Simulation summary

| compound | symmetry | theory | optical dielectric constant (real part, 633 nm) | imaginary part of the dielectric constant at a wavelength of 633 nm |
|---|---|---|---|---|
| Au1 Ba2 Pd4 Sn3 | P-4m2 | r²SCAN | -5.9 | 9.7 |
| Sc3MgO | Pmmm | r²SCAN | -5.7 | 17 |